r2SCAN predicts that Zr3Pd12Ag (P4/mmm) has an average Bader volume of Zr of 12.4 Å3, an average Bader volume of Pd of 16.8 Å3 and an average Bader volume of Ag of 15.7 Å3.
r2SCAN gives ordered Mg1.5Zn3.5Ga (No. 166) an average Bader volume of Mg of 7.1 Å3, an average Bader volume of Zn of 19.3 Å3 and an average Bader volume of Ga of 20.8 Å3.